First-principles data

With r2SCAN+rVV10, harmonic, we obtain for LiZnSb in F-43m a maximum phonon wavenumber at the r2SCAN level of 337 1/cm, a frequency of the most unstable phonon mode from r2SCAN (negative, or 0 if all modes are stable) of 0 1/cm, a minimum optical phonon frequency at q = 0 (r2SCAN, imaginary given as negative) of 155 1/cm, an average vibrational frequency of Sb (r2SCAN) of 114 1/cm, a r2SCAN rms vibrational amplitude of Sb per Cartesian direction at 0 K of 0.0397 angstrom and a mean force constant of Sb (r2SCAN) of 119 N/m.